| crystal | symmetry | case | theory | remark | result |
|---|---|---|---|---|---|
| Ba₂ZnGa | R3m, No. 160 | - | r²SCAN+rVV10 | - | exfoliation energy (E_exf) 34.7 meV/Å^2; exfoliation energy per atom 155 meV/atom; monolayer DOS at E_F 0.84 per eV per atom; work function W of the 2D sheet 2.48 eV; monolayer total magnetic moment 0.54 μB per formula unit |
| Ba2PdF6 | Cmce | neutral F vacancy, site 16g at 0.08 0.16 0.84, F-rich | DFT (r2SCAN) | - | formation energy before relaxation 4.63 eV; net moment change 1 μB |
| AgCO₂ | P2₁/c, No. 14 | - | DFT (r2SCAN) | - | mass-specific isochoric heat capacity at 298 K 0.438 J/(g K) |
| TiSe | P-6m2, No. 187 | - | MS2 | - | electronic density of states near the Fermi level (within about 0.4 eV) 0.304 states/eV per atom |
| Rh3As2 | P-4m2 | - | DFT (r2SCAN) | - | maximum ρλ over the transport axes 16.3 ×10⁻¹⁶ Ω m² |
| HoRh (110)/GaSb (110) contact | - | - | r²SCAN+rVV10 with HSE06 band edges | this method failed a lab check: a barrier's change between two metals on one substrate; 4f levels left out | n-SBH 0.38 eV; p-SBH 0.23 eV |
| Zn₂SiO₅ | Imm2, No. 44 | electrons as charge carriers | r²SCAN + spin-orbit coupling | - | S at carrier concentration 1e+18 cm⁻³ and T = 900 K -555 uV/K; S at carrier concentration 1e+19 cm⁻³ and T = 900 K -358 uV/K; S at carrier concentration 1e+20 cm⁻³ and T = 900 K -173 uV/K |
| Ga₂Si₂S₅O | Cm, No. 8 | - | DFT (PBEsol) | - | Debye temperature (elastic) 428.4 K |